Compound & Space group & Method & Result \\
\hline
CoMo2Ni6 & C2/m & r2SCAN & field gradient Vzz (Mo) 1.10 ×10²¹ V/m²; field gradient's asymmetry (Mo) 0.56; quadrupole coupling size (Mo) 0.584 MHz; highest NQR line (Mo) 0.166 MHz; field gradient Vzz (Co) -2.76 ×10²¹ V/m²; field gradient's asymmetry (Co) 0.06 \\
Ba4MgAu3 & Pmm2 & r2SCAN & field gradient Vzz (Mg) 1.30 ×10²¹ V/m²; field gradient's asymmetry (Mg) 0.55; quadrupole coupling size (Mg) 6.26 MHz; highest NQR line (Mg) 1.78 MHz \\